First-principles data

According to r2SCAN shifted to the HSE06 gap, CeNa₂Rb₃F₉ (P3̄m1, No. 164) has a n_⊥c (λ = 589 nm) of 1.46 and a refractive index n_c at 589 nm of 1.48. At the DFT-r2SCAN level, Fe3Co4Si (I-4m2) (remark: 57% if the elements aren't told apart) shows a Wulff area fraction of the main facet family of 34 %. At the DFT-r2SCAN level, Al₃ZnCr₈ (P4/mmm, No. 123) shows a magnetic moment of 0.00 μB/atom. At the DFT-r2SCAN level, Nb₅C₄ (C2/m, No. 12) shows a calculated bandgap energy of 0.00 eV. According to r2SCAN with spin–orbit coupling, C16H15N3OS (P-1) has a VB spin splitting of 0.00 meV, a valence-band spin-splitting coefficient α of 0.00 eV Å, a CB spin splitting of 0.00 meV and a conduction-band spin-splitting coefficient α of 0.00 eV Å. At the MACE-MPA-0 (machine-learned potential) level, Co₃Fe₃Cr₂Mn₃Si₅ (R3m, No. 160) shows an elastic constant C44 of 86.51 GPa, a highest Γ-point phonon frequency of the simulation cell of 381.5 cm-1, an enthalpy of mixing ΔH_mix from the R3m end members Mn₃Cr₅Fe₃Si₅ and Mn₃Fe₃Co₅Si₅ of 0.494 meV per atom, a VRH Poisson's ratio of 0.255, a longitudinal wave velocity of the polycrystalline aggregate of 6.623 km s⁻¹ and a polycrystalline transverse sound velocity of 3.797 km s⁻¹. According to DFT-r2SCAN, TiSi3 on amorphous HfO2 (remark: a learned potential made the glass; this method failed a lab check: effective work function on HfO₂) has an effective work function (EWF) of 3.82 eV. According to spin-polarised G0W0 from r2SCAN (with PBEsol+U's spin-orbit coupling added), inverse spinel Fe₂NiO₄ (Imma, No. 74) (start: r²SCAN) has a QP gap E_g (G0W0/r2SCAN, with spin-orbit interaction) of 1.88 eV, a CBM spin splitting (G0W0+SOC, r²SCAN starting point) of 0.76 eV and an energy of the lowest unoccupied d level above the conduction band minimum (G0W0 on r2SCAN, with SOC) of 0.00 eV.